Ruddlesden–Popper KLaTiO4 by r²SCAN -> mean phonon frequency (K) 146 cm-1, mean phonon frequency (La) 135 cm-1, mean phonon frequency (Ti) 346 cm-1, mean phonon frequency (O) 383 cm-1
α-indium iodate by r²SCAN -> mean phonon frequency (In) 167 cm-1, mean phonon frequency (I) 187 cm-1, mean phonon frequency (O) 413 cm-1
Cu2CdSiTe2S2 in C2 by r²SCAN -> mean phonon frequency (Cu) 112 cm-1, mean phonon frequency (Cd) 94 cm-1, mean phonon frequency (Si) 340 cm-1, mean phonon frequency (Te) 118 cm-1, mean phonon frequency (S) 261 cm-1
C4H20MnN2O10S2 in No. 2 by r2SCAN+U+rVV10 -> mean phonon frequency (N) 792 cm-1, mean phonon frequency (H) 1719 cm-1, mean phonon frequency (Mn) 181 cm-1, mean phonon frequency (C) 838 cm-1, mean phonon frequency (O) 410 cm-1, mean phonon frequency (S) 491 cm-1
MnInGaO4 in No. 74 by r2SCAN+U -> mean phonon frequency (Mn) 198 cm-1, mean phonon frequency (In) 178 cm-1, mean phonon frequency (Ga) 236 cm-1, mean phonon frequency (O) 430 cm-1